{"formula": "Li5AlSi2O8", "sg": "C2, no. 5", "xc": "DFT-r2SCAN", "cell volume V [Å³]": 324.5, "number of formula units Z": 2}
{"formula": "CaAg2Al", "sg": "Pnma, no. 62", "xc": "DFT-r2SCAN", "cell volume V [Å³]": 336.8, "number of atoms in the cell": 16}